First-principles data

| Formula | Symmetry | Functional | Frequency of the most intense Raman mode [cm⁻¹] | Strongest Raman peak area as % of total spectral area | Raman efficiency dS/dΩ of the most intense line [×10⁻⁹ per cm per sr] | Total Raman efficiency S<sub>tot</sub> [×10⁻⁹ per cm per sr] | Average ion-clamped dielectric constant |
|---|---|---|---|---|---|---|---|
| Al<sub>3</sub>DyCl<sub>12</sub> | P3<sub>1</sub>12 | r²SCAN+rVV10 and r²SCAN | 349 | 16 | 34 | 210 | 2.49 |